Simulation summary

WNi6Cu in P4/mmm, tetragonal by DFT-r2SCAN => absorption cross section per unit volume of a small sphere in water from 400 to 700 nm 9.8 μm²/μm³, absorption cross section per unit volume of a small sphere in water from 700 to 1350 nm 2.4 μm²/μm³
Y2AgSn in Amm2, orthorhombic by DFT-r2SCAN => absorption cross section per unit volume of a small sphere in water from 400 to 700 nm 23 μm²/μm³, absorption cross section per unit volume of a small sphere in water from 700 to 1350 nm 6.7 μm²/μm³
Li6Pt2Cu in R-3m, rhombohedral by DFT-r2SCAN => absorption cross section per unit volume of a small sphere in water from 400 to 700 nm 18 μm²/μm³, absorption cross section per unit volume of a small sphere in water from 700 to 1350 nm 8.8 μm²/μm³
YRh4Bi in F-43m, cubic by DFT-r2SCAN => absorption cross section per unit volume of a small sphere in water from 400 to 700 nm 15 μm²/μm³, absorption cross section per unit volume of a small sphere in water from 700 to 1350 nm 2.9 μm²/μm³
Zn2Ga in Pnma by DFT-r2SCAN => absorption cross section per unit volume of a small sphere in water from 400 to 700 nm 5.8 μm²/μm³, absorption cross section per unit volume of a small sphere in water from 700 to 1350 nm 2.9 μm²/μm³
SrPtSn2 in Immm by DFT-r2SCAN => absorption cross section per unit volume of a small sphere in water from 400 to 700 nm 18 μm²/μm³, absorption cross section per unit volume of a small sphere in water from 700 to 1350 nm 6.9 μm²/μm³
LaMg6Cu2 in P4/mmm, tetragonal by DFT-r2SCAN => absorption cross section per unit volume of a small sphere in water from 400 to 700 nm 13 μm²/μm³, absorption cross section per unit volume of a small sphere in water from 700 to 1350 nm 3.2 μm²/μm³
SrGaSi in Pmmm by DFT-r2SCAN => absorption cross section per unit volume of a small sphere in water from 400 to 700 nm 12 μm²/μm³, absorption cross section per unit volume of a small sphere in water from 700 to 1350 nm 11 μm²/μm³
HfZr12Al3 in P4/mmm, tetragonal by DFT-r2SCAN => absorption cross section per unit volume of a small sphere in water from 400 to 700 nm 14 μm²/μm³, absorption cross section per unit volume of a small sphere in water from 700 to 1350 nm 4.2 μm²/μm³
SrCaAu in I4mm, tetragonal by DFT-r2SCAN => absorption cross section per unit volume of a small sphere in water from 400 to 700 nm 56 μm²/μm³, absorption cross section per unit volume of a small sphere in water from 700 to 1350 nm 7.1 μm²/μm³
Y8NTe3S3 in R-3m by r²SCAN+rVV10 => absorption cross section per unit volume of a small sphere in water from 400 to 700 nm 28 μm²/μm³, absorption cross section per unit volume of a small sphere in water from 700 to 1350 nm 7.2 μm²/μm³
Sr2RhGe in R3m, rhombohedral by r²SCAN+rVV10 => absorption cross section per unit volume of a small sphere in water from 400 to 700 nm 41 μm²/μm³, absorption cross section per unit volume of a small sphere in water from 700 to 1350 nm 6.6 μm²/μm³
Ba2Zn3AlGe4 in P-4m2, tetragonal by DFT-r2SCAN => absorption cross section per unit volume of a small sphere in water from 400 to 700 nm 11 μm²/μm³, absorption cross section per unit volume of a small sphere in water from 700 to 1350 nm 5.9 μm²/μm³
YMgPt4Si2 in Amm2 by DFT-r2SCAN => absorption cross section per unit volume of a small sphere in water from 400 to 700 nm 16 μm²/μm³, absorption cross section per unit volume of a small sphere in water from 700 to 1350 nm 5.7 μm²/μm³
CaTa4S8 in P63/mmc, hexagonal by DFT-r2SCAN => absorption cross section per unit volume of a small sphere in water from 400 to 700 nm 4.9 μm²/μm³, absorption cross section per unit volume of a small sphere in water from 700 to 1350 nm 5.2 μm²/μm³
Pt2NiAl in Fm-3m, cubic by DFT-r2SCAN => absorption cross section per unit volume of a small sphere in water from 400 to 700 nm 15 μm²/μm³, absorption cross section per unit volume of a small sphere in water from 700 to 1350 nm 7.2 μm²/μm³
Hf2Ni2Ir2ZnAl in P-4m2 by DFT-r2SCAN => absorption cross section per unit volume of a small sphere in water from 400 to 700 nm 16 μm²/μm³, absorption cross section per unit volume of a small sphere in water from 700 to 1350 nm 8.6 μm²/μm³
Y3Mg2Au3Cd in Amm2, orthorhombic by DFT-r2SCAN => absorption cross section per unit volume of a small sphere in water from 400 to 700 nm 24 μm²/μm³, absorption cross section per unit volume of a small sphere in water from 700 to 1350 nm 6.3 μm²/μm³
ScTi3Rh4 in P4/mmm, tetragonal by DFT-r2SCAN => absorption cross section per unit volume of a small sphere in water from 400 to 700 nm 12 μm²/μm³, absorption cross section per unit volume of a small sphere in water from 700 to 1350 nm 6.0 μm²/μm³
HfGe in Pnma, orthorhombic by DFT-r2SCAN => absorption cross section per unit volume of a small sphere in water from 400 to 700 nm 14 μm²/μm³, absorption cross section per unit volume of a small sphere in water from 700 to 1350 nm 5.0 μm²/μm³
Hf2GeAs in R-3m by DFT-r2SCAN => absorption cross section per unit volume of a small sphere in water from 400 to 700 nm 11 μm²/μm³, absorption cross section per unit volume of a small sphere in water from 700 to 1350 nm 9.9 μm²/μm³
Y2ZnIn3 in Pmm2 by DFT-r2SCAN => absorption cross section per unit volume of a small sphere in water from 400 to 700 nm 13 μm²/μm³, absorption cross section per unit volume of a small sphere in water from 700 to 1350 nm 5.4 μm²/μm³
Ru3Rh3Pt in P63/m by DFT-r2SCAN => absorption cross section per unit volume of a small sphere in water from 400 to 700 nm 6.3 μm²/μm³, absorption cross section per unit volume of a small sphere in water from 700 to 1350 nm 2.1 μm²/μm³
BaCuZnGa in R3m, rhombohedral by DFT-r2SCAN => absorption cross section per unit volume of a small sphere in water from 400 to 700 nm 25 μm²/μm³, absorption cross section per unit volume of a small sphere in water from 700 to 1350 nm 6.9 μm²/μm³